{"formula": "TiV2Si6", "sg": "C222", "xc": "r²SCAN", "cell volume V [Å³]": 233.3, "number of atoms in the cell": 18}
{"formula": "Ag3Rh3Ni6Al4", "sg": "Cm", "xc": "r²SCAN", "cell volume V [Å³]": 417.4, "number of atoms in the cell": 32, "volume per atom [Å³]": 13.04}
{"formula": "AgCd₂AlSe₄", "sg": "Amm2, no. 38", "xc": "PET-MAD-S 1.6 (machine-learned potential)", "cell volume V [Å³]": 432.7, "number of atoms in the cell": 16}
{"formula": "TlPt2S3", "sg": "P-3m1", "xc": "r²SCAN", "cell volume V (12 atoms) [Å³]": 268.1}